formula, space group, functional, remark, magnetic moment per formula unit [μB]
Ga₂Ru₂La, No. 139, r²SCAN, -, 0.00
spinel Rh₂CoO₄, -, PBE0, -, 0.00
TiZrHf₂N, No. 123, r²SCAN, -, 0.00
MoSc₂O₆, No. 162, r2SCAN+rVV10, -, 0.00
Y₂PBr₂, No. 166, rev-vdW-DF2, -, 0.00
NiK₃F₆, No. 12, r2SCAN+U, -, 0.00
Si₅Se₆S₄, No. 82, r²SCAN, -, 0.00
Pb4Mn2O7, Cmce, r²SCAN, another spin order may be lower, 8.01
Ni₂SrBa₃P₂O₁₂, No. 115, v2-sregTM, another spin order may be lower, 6.0
InYSe₃, No. 160, optB86b-vdW, -, 0.00
Co3Pd, R-3m, GGA-PBEsol, -, 5.33
YSi₂N₃, No. 12, r²SCAN, -, 0.00
CdMg₂S₃, No. 36, HSE, -, 0.00
Cr₂Li₂Si₄O₁₁, No. 2, r2SCAN+U, -, 0.00
Tl₃Ho, No. 221, HSE, other calculations of this phase find no net moment, 4.13
Ga₃Er, No. 221, r²SCAN, 4f moments left out, 0.00